Simulation summary

Calculations on Fe3Si (Fm-3m) (-2.4% uniaxial strain along [110]) with HSE06 yield a theoretical E_gap of 0.0 eV. When unstrained Fe3Si (Fm-3m) is measured, the band gap is 0 eV (metallic, no gap).
With r²SCAN, we obtain for AlMg6Sr2 (C2/m, no. 12) a 3p-projected electron count per Al site in the occupied bands of 3.7 and an EF-referenced center of mass of the occupied Al 3p partial DOS of -1.67 eV.
With r²SCAN+rVV10 with HSE06 band edges, we obtain for Pnma Sr2Ge(001) on Fm-3m KH(100) a valence band step from the substrate to the film of 3.64 eV and a conduction band step from the substrate to the film of -0.0818 eV.
Calculations on a substitutional Fe impurity at the Zn site (Fe_Zn) in BiZnSr2P (P2_1/m, no. 11) (growth conditions most conducive to defect formation) with r²SCAN+rVV10 with HSE06 band edges yield a defect formation energy at the valence band maximum (q = 0) of 0.94 eV and a defect formation energy at the valence band maximum (q = -1) of 1.59 eV.
Calculations on Sn5Si3 (Pm, no. 6) with vdW-DF2 (remark: doubtful: it includes the strain energy of another functional's geometry) yield a formation energy from the elements of 0.2 eV per atom.
With r²SCAN+rVV10, we obtain for PbUTaS6 (P-31c) an absolute local spin moment on U including SOC of 1.08 μ_B.
With r²SCAN with HSE06 band edges, we obtain for O vacancy in Sr3Ga3SbSi2O14 (P321) (site 6g at 0.09 0.22 0.77) (remark: further charges may be stable; From another starting structure this defect rearranged the whole cell, so a lower form exists, its energies are upper limits, and its levels may be wrong) a ZPL for capture of a valence-band hole (initial charge state +1) of 2.80 eV, a relaxation energy for hole capture in charge state +1 of 1.51 eV, a mean phonon energy ħω for hole capture at q = +1 of 49 meV, a lower bound on the Huang–Rhys factor S for hole capture in charge state +1 of 30.9, a classical barrier ΔEb for non-radiative hole capture in the +1 charge state of 0.28 eV and an emission peak energy for radiative hole capture in charge state +1 of 1.30 eV.
Calculations on Sc2Fe2Al (Immm) with MACE-MPA-0 (machine-learned potential) yield a volume per atom of 16 A^3/atom.